First-principles data

Y6In2Al in P-62m; r2SCAN; cell volume V (9 atoms) 260.6 Å³
GaAl2N3 in Cmc2_1; r2SCAN; unit cell volume 257.4 Å³; number of atoms in the cell 24
Cs2InBr5 in I4mm; r2SCAN+rVV10; unit cell volume (Z = 2) 639.8 Å³
Au10Zn2Bi in Fmmm; r2SCAN; unit cell volume 960.4 Å³; number of atoms in the cell 52
LuScAu2O6 in P2/m; mBEEF; conventional cell volume 135.0 Å³; number of formula units Z 1
Bi2CoFeO6 in R3; HSE06; conventional cell volume (hexagonal axes, Z = 3) 351.0 Å³
HgZn2O3 in Cm; PBEsol; unit cell volume 324.9 Å³; number of atoms in the cell 24
Na4LiBr5 in I4/mmm; PBEsol; unit cell volume 501.3 Å³; number of atoms in the cell 20